Calculated properties

With PBEsol, we obtain for Al2NP [Pmn21] a unit cell volume (8 atoms) of 116.6 Å³ and a volume per atom of 14.57 Å³.
Calculations on Fe2NiPt [Pmmm] with SevenNet-l3i5 (machine-learned potential) (remark: doubtful: it relaxed to a cell whose proportions differ from the given one's by over 8%) yield a unit cell volume of 51.28 Å³ and a number of atoms in the cell of 4.
With r2SCAN, we obtain for WO3 (tungsten(VI) oxide) [Cmcm] a unit-cell volume of 207.2 Å³ and a number of atoms in the cell of 16.
Calculations on Ga2Al2PSb2As [C2] with WC yield a conventional cell volume (16 atoms) of 399.9 Å³.
Calculations on CdY3N [Pmmm] with HSE06 yield a volume of the unit cell of 114.1 Å³, a number of formula units Z of 1 and a volume per atom of 22.81 Å³.
Calculations on ZB indium arsenide with vdW-DF3-opt2 yield a unit cell volume of 230.8 Å³ and a number of atoms in the cell of 8.
Calculations on Sc4AsP2Se [P2/m] with r2SCAN yield a unit cell volume (Z = 1) of 156.6 Å³ and a volume per atom of 19.57 Å³.
Calculations on S (sulfur) [C2/c] with rev-vdW-DF2 yield a conventional cell volume of 1546 Å³ and a number of atoms in the cell of 64.